Simulation summary

Ta$_{9}$B$_{3}$As$_{5}$Te$_{2}$ (#156) by r2SCAN+rVV10 → volume of the conventional unit cell (Z = 1) 321.7 Å³, volume per atom 16.93 Å³
Hf5S3Se7 (P3m1) by LDA → volume of the conventional unit cell 337.7 Å³, number of formula units Z 1
La2Ag2SiGa (P3m1) by PET-OMat-S (machine-learned potential) → volume of the conventional unit cell (Z = 1) 146.3 Å³
Pd7Ga2 (P-1) by PBE → volume of the conventional unit cell (18 atoms) 272.7 Å³, volume per atom 15.15 Å³
Mo$_{2}$P$_{3}$ (#12) by PBEsol → volume of the conventional unit cell 298.3 Å³, number of atoms in the cell 20
BaIn2Br6 (R3) by r2SCAN+rVV10 → volume of the conventional unit cell (hexagonal axes) 856.2 Å³, number of formula units Z 3
Ti4Co5Pt (P4/mmm) by PBE → volume of the conventional unit cell 130.8 Å³, number of formula units Z 1, volume per atom 13.08 Å³
Nb$_{2}$SrBaO$_{6}$ (#123) by SevenNet-0 (machine-learned potential) → volume of the conventional unit cell 140.1 Å³, number of formula units Z 1
SnSb$_{4}$Se$_{7}$ (#164) by r2SCAN+rVV10 → volume of the conventional unit cell 325.0 Å³, number of formula units Z 1
Y2ScAlO6 (P-6m2) by SevenNet-l3i5 (machine-learned potential) → volume of the conventional unit cell 130.0 Å³, number of formula units Z 1
PbSnTe$_{2}$ (#123) by PBE → volume of the conventional unit cell (Z = 1) 136.4 Å³
In$_{3}$LaMg$_{4}$ (#123) by PBEsol → volume of the conventional unit cell (8 atoms) 205.8 Å³